First-principles data

We ran r2SCAN on Ag₃CoC₆N₆ (P3̄1m) and found that its me* is 1.60 m_0.
When C₁₂H₁₀MnN₂O₆ (C2/c) is calculated with r2SCAN+rVV10, the me* is 47.00 m_0.
We ran r2SCAN+rVV10 on MgBaS₂ (Cmcm) and found that its me* is 0.49 m_0.
We ran r2SCAN+rVV10 on CdHg₂MgSe₄ (I4̄2m) and found that its me* is 0.08 m_0.
We ran MVS on Ga₆PAs₅ (C2) (+3% axial strain in the [100] direction) (remark: doubtful) and found that its me* is 0.39 m_0.
We ran r2SCAN on RhNaRb₂I₆ (P3̄m1) (remark: doubtful) and found that its me* is 0.85 m_0.
When CuC₂N₃ (Cmcm) (+2% [001] uniaxial strain, lateral dimensions fixed) is calculated with r2SCAN+D3(BJ) (remark: doubtful: it relaxed to a cell whose proportions differ from the given one's by over 8%), the me* is 0.37 m_0.
When InBi₂Te₂Se₂Cl (Cm) is calculated with MS-PBEl, the me* is 0.21 m_0.
We ran r2SCAN+rVV10 on rock-salt BaS (Fm-3m) and found that its me* is 0.44 m_0.
When CoPO (P2₁3) is calculated with r2SCAN, the me* is 1.79 m_0.
We ran PBEsol on BaPbHf2O6 (Pmm2) (+6.75% shear strain between [001] and [010]) and found that its me* is 0.96 m_0.
We ran r2SCAN+rVV10 on SnCdCl₄ (P2/m) and found that its me* is 0.70 m_0.
When scheelite-type VLuO₄ (+1.6% axial strain in the [100] direction) is calculated with PBEsol, the me* is 2.08 m_0.
We ran PBEsol on GaNa₄I₅ (I4/m) and found that its me* is 0.35 m_0.
When Ca3MgMo4O16 (C2) (+4.5% shear strain between [001] and [010]) is calculated with r2SCAN (remark: doubtful), the me* is 5.00 m_0.
When Al₂SrP₂ (P6₃/mmc) is calculated with r2SCAN+D3(BJ), the me* is 0.40 m_0.
When IrCaCsH₆ (F4̄3m) is calculated with LDA, the me* is 0.98 m_0.
When Ta3NbO6 (P-1) (+2.4% uniaxial strain along [100], other dimensions held) is calculated with r2SCAN (remark: doubtful), the me* is 1.92 m_0.
When GaAlLi₂K₄P₄ (I222) is calculated with r2SCAN-L, the me* is 0.71 m_0.
When CrO(PO4) (P-1) is calculated with r2SCAN+U+rVV10, the me* is 1.60 m_0.
When ordered PbSe₀.₅Te₀.₅ (Cm) is calculated with r2SCAN-L, the me* is 0.21 m_0.
We ran r2SCAN+rVV10 on C₇H₂₀Cl₃CoN₄O₅ (Pc) and found that its me* is 10.00 m_0.
We ran LDA on CaMgPd2O6 (Amm2) and found that its me* is 0.96 m_0.
We ran HSE06 on TiAl₂BaO₆ (R32) and found that its me* is 0.92 m_0.
We ran r2SCAN+D3(BJ) on C₆H₈As₂O₄S (P2₁/m) (remark: doubtful: two programs disagree under rVV10) and found that its me* is 3.71 m_0.
We ran HISS on ZrCuLa₃S₇ (P6₃) (+2.4% (101̄0) biaxial strain, out-of-plane dimension fixed) and found that its me* is 0.73 m_0.
We ran r2SCAN on TiBaLi₂S₄ (I4̄2m) and found that its me* is 3.00 m_0.
We ran PBEsol on Cs2Rb2Au2PAs (Pm) and found that its me* is 0.37 m_0.
We ran r2SCAN on Ag₅Y₂F₁₂ (C2/m) and found that its me* is 29.00 m_0.
We ran HSE06 on Sn4PbSeTe4 (R3m) and found that its me* is 0.18 m_0.
We ran r2SCAN+rVV10 on In₂CeCs₂As₄ (C2/m) and found that its me* is 29.00 m_0.
When Sn₂SeCl₂ (R3̄m) is calculated with r2SCAN+rVV10, the me* is 0.33 m_0.